{"formula": "LaNiIrAs2", "sg": "P4/nmm", "xc": "DFT-r2SCAN", "remark": "metallic, and in good metals electrons carry most of the heat", "bulk over shear modulus": 2.65, "longitudinal sound speed [km/s]": 4.60, "transverse sound speed [km/s]": 2.30, "mean sound speed [km/s]": 2.59, "Debye temperature [K]": 293, "minimum lattice thermal conductivity [W/(m K)]": 0.74}
{"formula": "Na2Ba2B10O17(OH)2", "sg": "C2, #5", "xc": "DFT-r2SCAN", "bulk over shear modulus": 2.12, "longitudinal sound speed [km/s]": 6.43, "transverse sound speed [km/s]": 3.46, "mean sound speed [km/s]": 3.86, "Debye temperature [K]": 531, "minimum lattice thermal conductivity [W/(m K)]": 1.6}
{"formula": "Ni2AsTe2", "sg": "P6_3/mmc, #194", "xc": "r2SCAN+rVV10", "remark": "metallic, and in good metals electrons carry most of the heat", "bulk over shear modulus": 2.86, "longitudinal sound speed [km/s]": 2.88, "transverse sound speed [km/s]": 1.41, "mean sound speed [km/s]": 1.58, "Debye temperature [K]": 174, "minimum lattice thermal conductivity [W/(m K)]": 0.43}
{"formula": "CeGa", "sg": "Cmcm, #63", "xc": "DFT-r2SCAN", "remark": "metallic, and in good metals electrons carry most of the heat", "bulk over shear modulus": 1.68, "longitudinal sound speed [km/s]": 3.53, "transverse sound speed [km/s]": 2.03, "mean sound speed [km/s]": 2.26, "Debye temperature [K]": 226, "minimum lattice thermal conductivity [W/(m K)]": 0.48}
{"formula": "Zr5PdSb3", "sg": "P6_3/mcm, #193", "xc": "DFT-r2SCAN", "remark": "metallic, and in good metals electrons carry most of the heat", "bulk over shear modulus": 2.02, "longitudinal sound speed [km/s]": 5.07, "transverse sound speed [km/s]": 2.77, "mean sound speed [km/s]": 3.09, "Debye temperature [K]": 332, "minimum lattice thermal conductivity [W/(m K)]": 0.77}
{"formula": "Fe2Zn3", "sg": "I4/mmm, #139", "xc": "DFT-r2SCAN", "remark": "metallic, and in good metals electrons carry most of the heat", "bulk over shear modulus": 2.71, "longitudinal sound speed [km/s]": 4.82, "transverse sound speed [km/s]": 2.39, "mean sound speed [km/s]": 2.69, "Debye temperature [K]": 341, "minimum lattice thermal conductivity [W/(m K)]": 0.97}
{"formula": "SrAl2P2", "sg": "P6_3/mmc, #194", "xc": "DFT-r2SCAN", "bulk over shear modulus": 1.41, "longitudinal sound speed [km/s]": 6.74, "transverse sound speed [km/s]": 4.07, "mean sound speed [km/s]": 4.50, "Debye temperature [K]": 473, "minimum lattice thermal conductivity [W/(m K)]": 1.0}
{"formula": "PdGe2", "sg": "Fm-3m", "xc": "DFT-r2SCAN", "remark": "metallic, and in good metals electrons carry most of the heat", "bulk over shear modulus": 12.5, "longitudinal sound speed [km/s]": 4.00, "transverse sound speed [km/s]": 1.07, "mean sound speed [km/s]": 1.23, "Debye temperature [K]": 139, "minimum lattice thermal conductivity [W/(m K)]": 0.50}
{"formula": "Cs4Bi2CdCl12", "sg": "R-3m, #166", "xc": "r2SCAN+rVV10", "bulk over shear modulus": 2.12, "longitudinal sound speed [km/s]": 2.79, "transverse sound speed [km/s]": 1.50, "mean sound speed [km/s]": 1.68, "Debye temperature [K]": 158, "minimum lattice thermal conductivity [W/(m K)]": 0.32}
{"formula": "rhodium diarsenide", "sg": "Pnnm, #58", "xc": "DFT-r2SCAN", "remark": "metallic, and in good metals electrons carry most of the heat", "bulk over shear modulus": 1.79, "longitudinal sound speed [km/s]": 5.61, "transverse sound speed [km/s]": 3.18, "mean sound speed [km/s]": 3.53, "Debye temperature [K]": 405, "minimum lattice thermal conductivity [W/(m K)]": 0.99}
{"formula": "ScSbSe3", "sg": "R3m, #160", "xc": "r2SCAN+rVV10", "bulk over shear modulus": 1.66, "longitudinal sound speed [km/s]": 3.62, "transverse sound speed [km/s]": 2.09, "mean sound speed [km/s]": 2.32, "Debye temperature [K]": 235, "minimum lattice thermal conductivity [W/(m K)]": 0.50}
{"formula": "Ca2Pd3As", "sg": "R-3m, #166", "xc": "DFT-r2SCAN", "remark": "metallic, and in good metals electrons carry most of the heat", "bulk over shear modulus": 2.89, "longitudinal sound speed [km/s]": 4.47, "transverse sound speed [km/s]": 2.17, "mean sound speed [km/s]": 2.44, "Debye temperature [K]": 274, "minimum lattice thermal conductivity [W/(m K)]": 0.69}
{"formula": "Zr2Se3", "sg": "P2_1/m, #11", "xc": "DFT-r2SCAN", "bulk over shear modulus": 1.69, "longitudinal sound speed [km/s]": 4.16, "transverse sound speed [km/s]": 2.39, "mean sound speed [km/s]": 2.66, "Debye temperature [K]": 274, "minimum lattice thermal conductivity [W/(m K)]": 0.60}
{"formula": "CaFeCoGe2", "sg": "I-4m2, #119", "xc": "DFT-r2SCAN", "remark": "metallic, and in good metals electrons carry most of the heat", "bulk over shear modulus": 1.46, "longitudinal sound speed [km/s]": 5.20, "transverse sound speed [km/s]": 3.11, "mean sound speed [km/s]": 3.44, "Debye temperature [K]": 400, "minimum lattice thermal conductivity [W/(m K)]": 0.97}
{"formula": "α-VO(TeO3)", "xc": "r2SCAN+U", "bulk over shear modulus": 1.50, "longitudinal sound speed [km/s]": 5.32, "transverse sound speed [km/s]": 3.16, "mean sound speed [km/s]": 3.50, "Debye temperature [K]": 445, "minimum lattice thermal conductivity [W/(m K)]": 1.2}
{"formula": "ScHfRuRh", "sg": "F-43m, #216", "xc": "DFT-r2SCAN", "remark": "metallic, and in good metals electrons carry most of the heat", "bulk over shear modulus": 2.14, "longitudinal sound speed [km/s]": 5.23, "transverse sound speed [km/s]": 2.81, "mean sound speed [km/s]": 3.13, "Debye temperature [K]": 365, "minimum lattice thermal conductivity [W/(m K)]": 0.92}
{"formula": "RbFeCl3", "sg": "C2/c", "xc": "r2SCAN+U", "bulk over shear modulus": 4.31, "longitudinal sound speed [km/s]": 2.76, "transverse sound speed [km/s]": 1.16, "mean sound speed [km/s]": 1.31, "Debye temperature [K]": 132, "minimum lattice thermal conductivity [W/(m K)]": 0.32}
{"formula": "Sr2BiAuO6", "sg": "C2/m, #12", "xc": "DFT-r2SCAN", "bulk over shear modulus": 3.07, "longitudinal sound speed [km/s]": 4.49, "transverse sound speed [km/s]": 2.14, "mean sound speed [km/s]": 2.41, "Debye temperature [K]": 290, "minimum lattice thermal conductivity [W/(m K)]": 0.80}
{"formula": "Ba5OSe4", "sg": "I4, #79", "xc": "r2SCAN+rVV10", "bulk over shear modulus": 1.73, "longitudinal sound speed [km/s]": 3.69, "transverse sound speed [km/s]": 2.10, "mean sound speed [km/s]": 2.34, "Debye temperature [K]": 217, "minimum lattice thermal conductivity [W/(m K)]": 0.42}
{"formula": "Cr3CoN", "sg": "Cmcm, #63", "xc": "DFT-r2SCAN", "remark": "metallic, and in good metals electrons carry most of the heat", "bulk over shear modulus": 1.57, "longitudinal sound speed [km/s]": 5.72, "transverse sound speed [km/s]": 3.35, "mean sound speed [km/s]": 3.72, "Debye temperature [K]": 497, "minimum lattice thermal conductivity [W/(m K)]": 1.4}
{"formula": "Hf2NiAu3", "sg": "P4mm, #99", "xc": "DFT-r2SCAN", "remark": "metallic, and in good metals electrons carry most of the heat", "bulk over shear modulus": 2.75, "longitudinal sound speed [km/s]": 4.01, "transverse sound speed [km/s]": 1.98, "mean sound speed [km/s]": 2.23, "Debye temperature [K]": 256, "minimum lattice thermal conductivity [W/(m K)]": 0.66}
{"formula": "Y2Pd4ZnAl3", "sg": "P-4m2, #115", "xc": "DFT-r2SCAN", "remark": "metallic, and in good metals electrons carry most of the heat", "bulk over shear modulus": 8.66, "longitudinal sound speed [km/s]": 4.14, "transverse sound speed [km/s]": 1.31, "mean sound speed [km/s]": 1.49, "Debye temperature [K]": 168, "minimum lattice thermal conductivity [W/(m K)]": 0.54}
{"formula": "La3Y2ScTe6", "sg": "C2/m, #12", "xc": "r2SCAN+rVV10", "remark": "metallic, and in good metals electrons carry most of the heat", "bulk over shear modulus": 2.55, "longitudinal sound speed [km/s]": 3.93, "transverse sound speed [km/s]": 1.99, "mean sound speed [km/s]": 2.23, "Debye temperature [K]": 213, "minimum lattice thermal conductivity [W/(m K)]": 0.45}
{"formula": "Mn2CrO5", "sg": "P2/c, #13", "xc": "r2SCAN+U", "bulk over shear modulus": 2.02, "longitudinal sound speed [km/s]": 8.08, "transverse sound speed [km/s]": 4.41, "mean sound speed [km/s]": 4.92, "Debye temperature [K]": 680, "minimum lattice thermal conductivity [W/(m K)]": 2.0}